{"formula": "Mg2Pd3Sn2", "sg": "R3m", "xc": "WC", "unit cell volume (hexagonal axes) [Å³]": 387.8, "number of atoms in the cell": 21, "volume per atom [Å³]": 18.47}
{"formula": "ZrTiZnGa", "sg": "#119", "xc": "PBEsol", "volume of the unit cell (8 atoms) [Å³]": 131.8}
{"formula": "Cd2WMoN4", "sg": "P-6m2", "xc": "r2SCAN", "cell volume (8 atoms) [Å³]": 91.15}
{"formula": "RuCo2Ag", "sg": "#156", "xc": "r2SCAN", "conventional cell volume (4 atoms) [Å³]": 52.93}